DFT results

C11b WSi₂, Zr on the W site, substitution level 1/9 | PET-MAD-S 1.6 (machine-learned potential) | substitutional energy 0.5 eV
ordered WSe₁.₅Te₀.₅ [P3m1, No. 156], Ta on the W site (next to 6 Se), substitution level 1/8 | LDA (remark: doubtful: it includes the strain energy of another functional's geometry) | substitutional energy -0.8 eV
WS₂ (tungsten sulfide), Sb on the S site in a sheet, in-plane εxx = εyy = -2%, 1/24 substitution | RPBE (remark: doubtful: it includes the strain energy of another functional's geometry) | substitutional energy 2.5 eV
rock salt HfN [Fm-3m, No. 225], S on the N site, substitution level 1/16 | WC (remark: doubtful: it includes the strain energy of another functional's geometry) | substitutional energy 3.2 eV
TaW₃S₈ (tantalum tungsten sulfide) [Pmm2, No. 25], Bi on the W site (site 3 of 3), substitution level 1/6 | r2SCAN+D3(BJ) | substitutional energy 5.9 eV
Au₅Sb (gold antimonide) [R32, No. 155], Cd on the Sb site, substitution level 1/4 | rev-vdW-DF2 (remark: doubtful: it includes the strain energy of another functional's geometry) | substitutional energy -1.2 eV
LaAl6 [P4/nbm], Ba substituting for La, 1 in 4 | PBE (remark: doubtful: it includes the strain energy of another functional's geometry) | substitutional energy 1.1 eV